When holes in Ba5In4Te4S7 [#44] is calculated with r²SCAN + SOC, the Seebeck coefficient at 900 K (doping 1e+18 per cm³) is 584 μV/K, the Seebeck coefficient at 900 K (doping 1e+19 per cm³) is 386 μV/K, the Seebeck coefficient at 900 K (doping 1e+20 per cm³) is 193 μV/K and the Seebeck coefficient at 900 K (doping 1e+21 per cm³) is 56 μV/K.